When CuCdO₂ (P2₁/c) (start: HSE06) is calculated with G₀W₀@HSE06, the HSE06+G0W0 band gap is 2.01 eV, the minimum direct quasiparticle gap within a single spin channel (G_0W_0, HSE06 starting point) is 2.02 eV, the spin splitting of the conduction band edge (HSE06+G0W0) is 0.00 eV and the valence band edge spin splitting (HSE06+G0W0) is 0.46 eV.